r²SCAN predicts that YRh4In3 in #123 (remark: metallic, and in good metals electrons carry most of the heat) has a Pugh's ratio B/G of 2.57, a longitudinal sound velocity of 4.79 km/s, a transverse speed of sound of 2.42 km/s, an average sound velocity of 2.72 km/s, a Debye temperature of 314 K and a minimum lattice thermal conductivity of 0.81 W m-1 K-1.
r2SCAN+rVV10 predicts that C4H4O5N in #2 has a Pugh's ratio B/G of 2.14, a longitudinal sound velocity of 4.40 km/s, a transverse speed of sound of 2.36 km/s, an average sound velocity of 2.64 km/s, a Debye temperature of 376 K and a minimum lattice thermal conductivity of 1.2 W m-1 K-1.
r2SCAN+U predicts that Co3CrO8 in #9 has a Pugh's ratio B/G of 2.09, a longitudinal sound velocity of 7.17 km/s, a transverse speed of sound of 3.88 km/s, an average sound velocity of 4.33 km/s, a Debye temperature of 605 K and a minimum lattice thermal conductivity of 1.8 W m-1 K-1.
r²SCAN gives Sc2In2S in #166 (remark: metallic, and in good metals electrons carry most of the heat) a Pugh's ratio B/G of 2.47, a longitudinal sound velocity of 4.49 km/s, a transverse speed of sound of 2.30 km/s, an average sound velocity of 2.58 km/s, a Debye temperature of 272 K and a minimum lattice thermal conductivity of 0.63 W m-1 K-1.
r²SCAN gives Hf6Zn6N in #227 (remark: metallic, and in good metals electrons carry most of the heat) a Pugh's ratio B/G of 1.80, a longitudinal sound velocity of 4.31 km/s, a transverse speed of sound of 2.44 km/s, an average sound velocity of 2.71 km/s, a Debye temperature of 319 K and a minimum lattice thermal conductivity of 0.80 W m-1 K-1.
r2SCAN+rVV10 predicts that C4H12CaO10 in P-1 has a Pugh's ratio B/G of 3.12, a longitudinal sound velocity of 5.37 km/s, a transverse speed of sound of 2.54 km/s, an average sound velocity of 2.86 km/s, a Debye temperature of 417 K and a minimum lattice thermal conductivity of 1.4 W m-1 K-1.
r2SCAN+rVV10 gives C10H28ClN5O11S in #5 a Pugh's ratio B/G of 2.71, a longitudinal sound velocity of 4.42 km/s, a transverse speed of sound of 2.20 km/s, an average sound velocity of 2.47 km/s, a Debye temperature of 362 K and a minimum lattice thermal conductivity of 1.2 W m-1 K-1.
r²SCAN predicts that Ca2NiRh4B4 in #69 (remark: metallic, and in good metals electrons carry most of the heat) has a Pugh's ratio B/G of 1.71, a longitudinal sound velocity of 6.49 km/s, a transverse speed of sound of 3.72 km/s, an average sound velocity of 4.13 km/s, a Debye temperature of 523 K and a minimum lattice thermal conductivity of 1.4 W m-1 K-1.